ScNiRu$_{2}$B (P4/mmm, tetragonal)
functional: r2SCAN
convex hull distance ΔE$_{hull}$: 90 meV/atom
cohesive energy (E$_{coh}$): 5.93 eV atom⁻¹
DOS at the Fermi level: 0.58 per eV per atom
band-structure Sommerfeld coefficient γ$_{band}$: 6.80 mJ/(mol K²)
density: 8.12 g/cm3